Computed values

1. monolayer BiOBr on In(001): r²SCAN+rVV10 unrelaxed work of separation 0.266 J/m², spacing 3.40 Å, work function of the contact 4.08 eV, change of vacuum level on adding the sheet 0.392 eV
2. 1L Sb₂Te₃/Re(0001): r²SCAN+rVV10 unrelaxed work of separation 1.74 J/m², spacing 2.44 Å, work function of the contact 4.98 eV, change of vacuum level on adding the sheet -0.665 eV
3. monolayer GeS on ZrC(100): r²SCAN+rVV10 (remark: the sheet didn't stay whole) unrelaxed work of separation 0.921 J/m², spacing 2.79 Å, work function of the contact 3.99 eV, change of vacuum level on adding the sheet 0.512 eV
4. 1L MoS₂/Ca₂N: r²SCAN+rVV10 unrelaxed work of separation 1.50 J/m², spacing 2.56 Å, work function of the contact 3.58 eV, change of vacuum level on adding the sheet 1.04 eV
5. 1L MoSe₂/Rh(111): r²SCAN+rVV10 unrelaxed work of separation 1.48 J/m², spacing 2.33 Å, work function of the contact 5.18 eV, change of vacuum level on adding the sheet -0.507 eV
6. 1L α-In₂Se₃ (tetrahedral In down)/Ru(101̄0): r²SCAN+rVV10 (remark: the sheet didn't stay whole) unrelaxed work of separation 4.184 J/m², spacing 1.802 Å, work function of the contact 4.845 eV, change of vacuum level on adding the sheet 0.461 eV
7. 1L α-In₂Se₃ (octahedral In down)/Ta(110): r²SCAN+rVV10 (remark: the sheet didn't stay whole) unrelaxed work of separation 6.17 J/m², spacing 1.93 Å, work function of the contact 4.98 eV, change of vacuum level on adding the sheet -0.223 eV
8. 1L MoSi₂N₄/VS₂: r²SCAN+rVV10 unrelaxed work of separation 0.314 J/m², spacing 3.266 Å, work function of the contact 5.772 eV, change of vacuum level on adding the sheet -0.366 eV
9. 1L WSe₂/Cr(100): r²SCAN+rVV10 unrelaxed work of separation 1.695 J/m², spacing 2.385 Å, work function of the contact 4.171 eV, change of vacuum level on adding the sheet -0.062 eV
10. 1L GeSe/Ru(112̄0): r²SCAN+rVV10 (remark: the sheet didn't stay whole) unrelaxed work of separation 4.35 J/m², work function of the contact 4.42 eV
11. 1L WS₂/Re(0001): r²SCAN+rVV10 unrelaxed work of separation 1.46 J/m², spacing 2.39 Å, work function of the contact 5.07 eV, change of vacuum level on adding the sheet -0.658 eV
12. 1L SnSe₂/Y(0001): r²SCAN+rVV10 (remark: the sheet didn't stay whole) unrelaxed work of separation 8.464 J/m², spacing 0.974 Å, work function of the contact 3.335 eV, change of vacuum level on adding the sheet 1.676 eV
13. 1L SnS/ZrSiSe: r²SCAN+rVV10 unrelaxed work of separation 0.331 J/m², spacing 3.21 Å, work function of the contact 4.89 eV, change of vacuum level on adding the sheet -0.139 eV
14. monolayer GaSe on Ir(100): r²SCAN+rVV10 unrelaxed work of separation 1.188 J/m², spacing 2.327 Å, work function of the contact 5.744 eV, change of vacuum level on adding the sheet -1.346 eV
15. 1L GaTe/Ag(100): r²SCAN+rVV10 unrelaxed work of separation 0.594 J/m², spacing 2.73 Å, work function of the contact 4.31 eV
16. 1L WSSe (Se side down)/Ag(100): r²SCAN+rVV10 unrelaxed work of separation 0.653 J/m², spacing 2.789 Å, work function of the contact 4.343 eV
17. 1L antimonene/NiAl(110): r²SCAN+rVV10 unrelaxed work of separation 1.139 J/m², spacing 2.423 Å, work function of the contact 4.893 eV, change of vacuum level on adding the sheet -0.665 eV
18. 1L MoSi₂N₄/RhTe₂: r²SCAN+rVV10 unrelaxed work of separation 0.285 J/m², spacing 3.52 Å, work function of the contact 5.19 eV, change of vacuum level on adding the sheet -0.273 eV
19. 1L WSSe (Se side down)/Pd(110): r²SCAN+rVV10 unrelaxed work of separation 1.388 J/m², spacing 2.313 Å, work function of the contact 4.821 eV
20. 1L antimonene/Ga(010): r²SCAN+rVV10 (remark: the sheet didn't stay whole) unrelaxed work of separation 1.127 J/m², spacing 2.463 Å, work function of the contact 4.805 eV, change of vacuum level on adding the sheet -0.543 eV
21. 1L WSi₂N₄/Cu(110): r²SCAN+rVV10 unrelaxed work of separation 0.516 J/m², spacing 2.609 Å, work function of the contact 4.512 eV, change of vacuum level on adding the sheet -1.213 eV
22. monolayer MoSe2 on ZrC(100): r²SCAN+rVV10 unrelaxed work of separation 0.574 J/m², spacing 3.14 Å, work function of the contact 4.01 eV, change of vacuum level on adding the sheet 0.152 eV
23. 1L HfS₂/Pt₃Sn(111): r²SCAN+rVV10 unrelaxed work of separation 0.674 J/m², spacing 2.70 Å, work function of the contact 5.19 eV, change of vacuum level on adding the sheet 0.0413 eV
24. 1L WSSe (Se side down)/Td-MoTe₂: r²SCAN+rVV10 unrelaxed work of separation 0.272 J/m², spacing 3.542 Å, work function of the contact 4.643 eV, change of vacuum level on adding the sheet 0.739 eV